crystal  space group  case  method  remark  result
Hg2CdTeSe2  Cmc21  electrons  HSE06 + SOC  -  Seebeck coefficient at 600 K and a carrier concentration of 1e+18 cm⁻³ -185 μV K⁻¹; Seebeck coefficient at 600 K and a carrier concentration of 1e+19 cm⁻³ -78 μV K⁻¹
InAgTeS$_{4}$  Imma, orthorhombic  -  r²SCAN  -  bulk modulus K 65 GPa
crystalline IrW electrode on Al$_{2}$O$_{3}$, interfacial oxygen 2 nm⁻²  -  -  r²SCAN  a learned potential made the glass; this method failed its lab check  effective gate work function φ$_{m}$,eff 5.122 eV
IrAsF$_{6}$  R-3, rhombohedral  -  HSE  -  electron effective mass 0.72 m_0